r2SCAN+rVV10 run on C19H8AuCl10Tl (P-1) finished: energy above hull = 294 meV/atom, cohesive energy = 4.78 eV/atom, density = 2.82 g/cm³, formation energy with spin-orbit coupling = -0.044 eV/atom
DFT-r2SCAN run on Tb2O3 (P-3m1) (remark: 4f levels left out) finished: energy above hull = 37 meV/atom, density = 8.85 g/cm³ [observed: Tb2O3 (cubic, Ia-3): density 7.81 g/cm³]
r2SCAN+rVV10 run on Tl3ZrSb3S8 (R-3m) finished: energy above hull = 27 meV/atom, cohesive energy = 3.74 eV/atom, density = 5.58 g/cm³, formation energy with spin-orbit coupling = -0.631 eV/atom
DFT-r2SCAN run on K2CdZrO4 (P2/m) finished: energy above hull = 14 meV/atom, cohesive energy = 4.80 eV/atom, density = 4.82 g/cm³
r2SCAN+U+rVV10 run on Mg5VI12 (C2/m) finished: energy above hull = 0.0 meV/atom, density = 4.60 g/cm³, formation energy with spin-orbit coupling = -1.130 eV/atom
DFT-r2SCAN run on K3Mo2O6F3 (P6_3/mmc) finished: energy above hull = 0.0 meV/atom, cohesive energy = 4.91 eV/atom, density = 3.44 g/cm³
DFT-r2SCAN run on Ba2MoO5 (I4mm) finished: energy above hull = 96 meV/atom, cohesive energy = 5.72 eV/atom, density = 5.10 g/cm³
r2SCAN+rVV10 run on SrCaAs2 (P-62m) finished: energy above hull = 9 meV/atom, cohesive energy = 3.86 eV/atom, density = 4.07 g/cm³
r2SCAN+rVV10 run on C14H8N2 (C2/c) finished: energy above hull = 256 meV/atom, cohesive energy = 5.57 eV/atom, density = 1.42 g/cm³
r2SCAN+rVV10 run on Ca2MgI6 (P-31m) finished: energy above hull = 10 meV/atom, cohesive energy = 3.29 eV/atom, density = 4.16 g/cm³, formation energy with spin-orbit coupling = -1.611 eV/atom
r2SCAN+rVV10 run on K2NaRhCl6 (P-3m1) finished: energy above hull = 17 meV/atom, cohesive energy = 3.39 eV/atom, density = 2.63 g/cm³
DFT-r2SCAN run on CsZnPdF6 (Imma) finished: energy above hull = 15 meV/atom, cohesive energy = 3.54 eV/atom, density = 4.71 g/cm³